Formula & Symmetry & Case & Method & Result \\
\hline
AuPdV & No. 107 & - & r2SCAN meta-GGA & magnitude of the spin contribution to the vanadium magnetic moment in the presence of SOC 1.79 Bohr magnetons \\
Ga5AgSe8 & No. 111 & 300 K & r2SCAN+rVV10 & a-axis κ_ph within one 100 nm crystallite 2.6 W m⁻¹ K⁻¹; κ_L along b in a single 100 nm grain 2.6 W m⁻¹ K⁻¹; intragrain lattice thermal conductivity along c for a grain size of 100 nm 0.44 W m⁻¹ K⁻¹ \\
Ag4SBr2 & No. 11 & - & r2SCAN+rVV10 & convex hull distance ΔE_hull 61 meV per atom; E_coh per atom 2.91 eV per atom; density 6.28 g/cm³ \\
CuAg6S4 & No. 5 & - & r2SCAN meta-GGA & orbital-resolved DOS at E_F for Ag 4d (eV⁻¹ per Ag atom) 0.16; orbital-resolved DOS at E_F for Cu 3d (eV⁻¹ per Cu atom) 0.49; orbital-resolved DOS at E_F for S 3p (eV⁻¹ per S atom) 0.65 \\
AgSO3 (silver dithionate) & No. 14 & - & HSE06 hybrid DFT & calculated minimum vertical gap between the valence and conduction bands 4.86 eV; calculated E_gap with SO coupling 4.77 eV \\
Sr3CuRhO6 & C2/c & (001) surface, ending in Sr over O, from the bulk band edges & r2SCAN meta-GGA & valence band maximum below the vacuum level 2.94 eV \\
AlInZr4 & No. 187 & - & MACE-MPA-0 (machine-learned potential) & lowest zone-centre optic mode frequency (negative when imaginary) 71.05 cm-1 \\
RhGeO4 & No. 109 & - & r2SCAN meta-GGA & Curie temperature T_C 105 K; T_MFA 208 K; Curie–Weiss temperature 208 K; energy span of the magnon dispersion 265 meV \\
AlInAg2O4 & No. 164 & - & Boltzmann equation in r2SCAN & proportion of κ_L due to wave-like phonon tunnelling at 300 K (Boltzmann equation, r2SCAN) 1.00 %; r2SCAN Boltzmann-transport lattice thermal conductivity anisotropy (highest/lowest direction) at 300 K 1.28; worst-direction phonon thermal conductivity k_ph at 300 K (Boltzmann transport, r2SCAN) 14.15 W m⁻¹ K⁻¹; ⟨Γ/ω⟩ (phonon BTE, r2SCAN, 300 K) 1.90 %; r²SCAN-calculated mean κ_ph at 300 K 15.5 W m⁻¹ K⁻¹ \\
Ga2Ir2Co2MnTi & No. 115 & - & r2SCAN with spin–orbit coupling & spin-only saturation magnetization μ₀M_s 0.57 T \\
Hf3S4Te2 & No. 12 & 2D form, 2 monolayers & rev-vdW-DF2 & work function φ 5.09 eV \\
RhPt12Cu3 & P4/mmm & - & r2SCAN meta-GGA & N(E_F) 0.92 per eV per atom \\
UBiK2O6 & No. 83 & - & r2SCAN shifted to the HSE06 gap & ordinary index n_o at 589 nm (E ⊥ c) 2.33; refractive index along the c axis at 589 nm 2.37 \\
ZrAgNaTe3 & No. 11 & - & r2SCAN+rVV10 shifted to the HSE06 gap & refractive index at 589 nm for light polarized along b 3.63; n_a(589 nm) 3.67; refractive index at 589 nm normal to the ab plane 4.29 \\
Sr3BiRhO6 & R-3c & - & r2SCAN meta-GGA & constant-volume specific heat capacity at 298 K 0.349 J g⁻¹ K⁻¹ \\
AgMg3C4O12 & No. 5 & - & r2SCAN meta-GGA & formation energy from the elements -1.87 eV per atom \\